DFT results

compound & symmetry & functional & lattice vibrational entropy at 50 K [J/(mol K)] & lattice vibrational entropy at 100 K [J/(mol K)] & lattice vibrational entropy at 200 K [J/(mol K)] & lattice vibrational entropy at 298 K [J/(mol K)] & lattice vibrational entropy at 600 K [J/(mol K)] & lattice vibrational entropy at 1000 K [J/(mol K)] & experiment \\
\hline
intermetallic TiPd₄Al₅ & P4/mmm, #123 & DFT (r2SCAN) & 28 & 95 & 216 & 304 & 470 & 596 & - \\
γ-B & - & DFT (r2SCAN) & 0.0 & 0.3 & 2.4 & 5.8 & 16.8 & 27.7 & B (β, R-3m): standard entropy 5.86 J/(mol K) (298.15 K) \\
rubidium platinum arsenide Rb₂PtAs₂ & Cmcm, #63 & r²SCAN+rVV10 & 51.5 & 111.0 & 187.5 & 235.0 & 320.5 & 384.0 & - \\
AlTaO4 & Pbcn & DFT (r2SCAN) & 3.6 & 15.6 & 51.0 & 87.0 & 172.2 & 243.6 & - \\
silver chromium oxide AgCrO₂ & P2/c, #13 & r²SCAN+U & 6.8 & 22.0 & 53.2 & 80.4 & 140.4 & 188.8 & - \\
lanthanum scandium selenide LaScSe₃ & Pnma, #62 & r²SCAN+rVV10 & 21.5 & 68.0 & 139.0 & 185.5 & 270.5 & 334.0 & - \\
Al1 B2 O6 Sc1 & R3̄, #148 & DFT (r2SCAN) & 2 & 15 & 62 & 112 & 238 & 351 & - \\
double perovskite La₂CoPtO₆ & - & r²SCAN+U & 18 & 62 & 153 & 227 & 382 & 505 & - \\
YNiGe2 & Cmcm & DFT (r2SCAN) & 12.4 & 44.4 & 98.0 & 134.4 & 202.0 & 252.4 & - \\
scandium vanadium oxide ScVO₄ & Cmcm, #63 & DFT (r2SCAN) & 4.8 & 22.8 & 67.2 & 105.6 & 192.0 & 264.0 & - \\
Cd2 S1 Te1 & I4̄2d, #122 & r²SCAN+rVV10 & 34.4 & 74.4 & 130.8 & 168.0 & 236.0 & 286.4 & - \\
MnSeO4 & Pnma & r²SCAN+U & 11.4 & 37.2 & 87.6 & 128.4 & 215.4 & 287.4 & - \\
bismuth scandium oxide BiSc₆O₁₂ & R3̄, #148 & DFT (r2SCAN) & 19 & 78 & 228 & 363 & 654 & 885 & - \\
samarium thorium sulfide Sm₂ThS₅ & Pnma, #62 & DFT (r2SCAN) & 28.8 & 88.8 & 190.4 & 261.6 & 396.0 & 496.8 & - \\
F1 O3 Tc1 & P2₁/c, #14 & r²SCAN+rVV10 & 11.0 & 31.5 & 72.0 & 104.5 & 176.0 & 235.5 & - \\
Rb3VO(CO3)(O2)2 & Cm & DFT (r2SCAN) & 51 & 127 & 247 & 335 & 520 & 673 & - \\